DFT results

YCu$_4$In intermetallic (F$\bar{4}$3m) by r²SCAN + SOC (remark: The undoped crystal's own electrons and holes change the coefficient by 10 μV/K or more up to 10²⁰ per cm³ at 300 K, up to 10²¹ at 600 K and up to 10²¹ at 900 K, and the second set's often at heavier doping and lower temperature too. Those values hang on the overlap, and on giving electrons and holes the same relaxation time. r2SCAN can close a real gap. HSE06 gives these bands no gap) => Seebeck coefficient S of the undoped material at room temperature 13 uV/K, Seebeck coefficient S of the undoped material at 600 K 9 uV/K, Seebeck coefficient S of the undoped material at 900 K 5 uV/K
titanium zirconium nitride (TiZr$_2$N) (Immm) by LAK (remark: doubtful: it includes the strain energy of another functional's geometry) => formation enthalpy -0.98 eV per atom
strontium magnesium ruthenium oxide (Sr$_3$MgRu$_2$O$_9$) (P2$_1$/c) by r²SCAN => density 5.76 g/cm³
CdTe/Al$_{0.0625}$In$_{0.9375}$Sb heterojunction, coherently strained to (110)-oriented InSb by HSE06 + SOC => hole barrier from CdTe into Al0.0625In0.9375Sb -0.700 eV, theoretical band gap of CdTe 1.267 eV, theoretical band gap of Al0.0625In0.9375Sb 0.147 eV
magnesium mercury tin phosphide (MgHgSn$_2$P$_4$) (I$\bar{4}$), +1.6% uniaxial strain along [001], other dimensions held by MACE-MPA-0 (machine-learned potential) => frequency of the lowest Γ-point optical mode (negative values denote imaginary frequencies) 37.45 cm⁻¹
Y(NO3)3 (P21/c), (101) surface, ending in half a plane of O over half a plane of N2O4, YO, half a plane of O and NO by r²SCAN+rVV10 => γ$_{surf}$ 0.30 J/m²
Pt4Cu3Ga (P4/mmm) by r²SCAN => 5d orbital population per Pt atom (occupied states) 9.1, mean energy of the filled platinum 5d states measured from the Fermi level -3.38 eV, 3d orbital population per Cu atom (occupied states) 9.7, mean energy of the filled copper 3d states measured from the Fermi level -2.43 eV, 4s orbital population per Ga atom (occupied states) 1.2, mean energy of the filled gallium 4s states measured from the Fermi level -7.84 eV
body-centered cubic Li(110)/hexagonal Ru$_2$B$_3$(10$\bar{1}$0) by r²SCAN+rVV10 => separation work 2.70 J/m², shortest distance across the interface 2.24 Å, contact potential across the interface -1.84 eV
ScAs$_3$S$_6$ (R$\bar{3}$) by r²SCAN+rVV10 => atomic volume 24.3 A^3/atom
Ta$_3$Co intermetallic (P4/mmm) by HSE => atomic volume 16.0 A^3/atom
GaAlNAs (P222$_1$), -2% biaxial strain in the (010) plane by AM05 (remark: doubtful: the average over energy may be far from the value at the Fermi level itself, and can even change the other way) => density of electronic states g(E) within roughly 0.2 eV on either side of the Fermi level 0.177 states/eV per atom
lead bismuth sulfide (Pb$_3$Bi$_2$S$_6$) (Cmcm) by PBE0 (remark: it relaxed far from the starting structure) => theoretical E$_g$^dir 1.80 eV